crystal; space group; case; method; remark; result
CaMg₂Bi₂(0001) (P3̄m1) with a Rh(111) (Fm3̄m) overlayer; -; -; r2SCAN+rVV10; this method failed a lab check: work of separation; work of separation 2.27 J/m^2
MnPS; Pmn21; -; r2SCAN + SOC; -; magneto-crystalline anisotropy energy E_MCA 0.10 meV per magnetic atom
Cr₂NiS₄; Fd3̄m; -; r2SCAN; -; "ħω_p (intraband, unscreened) 2.09 eV; lowest bulk plasmon energy 21.19 eV; solar absorptance α_s (opaque) 67 %; fraction of daylight transmitted by a 10-nm-thick film 47 %; average interband dielectric loss factor ε″ over the 800–2500 nm band 7.4"
Er3O2F5; Pnma; at 300 K; r2SCAN; -; "phonon frequency below which 50% of the heat is carried for a grain size of 100 nm 65 cm^-1; phonon frequency below which 90% of the heat is carried for a grain size of 100 nm 185 cm^-1"
GaCoRuHf; F4̄3m; -; PBEsol; -; lowest zone-center optical phonon frequency (negative if imaginary) 182.9 cm^-1
glassy ZrO₂; -; N interstitial (Nᵢ); HSE06; "this method failed its lab check; a learned potential made the glass"; "standard deviation of the thermodynamic transition level ε(+1/0) with respect to the VBM, over sites 0.22 eV; standard deviation of the thermodynamic transition level ε(0/-1) with respect to the VBM, over sites 0.28 eV; standard deviation of the thermodynamic transition level ε(-1/-2) with respect to the VBM, over sites 0.23 eV; standard deviation of the thermodynamic transition level ε(-2/-3) with respect to the VBM, over sites 0.34 eV; standard deviation of the thermodynamic transition level ε(+1/-1) with respect to the VBM, over sites 0.21 eV; standard deviation of the thermodynamic transition level ε(-1/-3) with respect to the VBM, over sites 0.22 eV"
NdBi2O4I; P4/mmm; -; r2SCAN; -; "mean Bader atomic volume of neodymium 15.9 Å³; mean Bader atomic volume of bismuth 20.8 Å³; mean Bader atomic volume of oxygen 13.9 Å³; mean Bader atomic volume of iodine 41.0 Å³"
Cu₂La₂S₅; P4₂/m; -; HSE06; -; formation energy per atom -1.34 eV/atom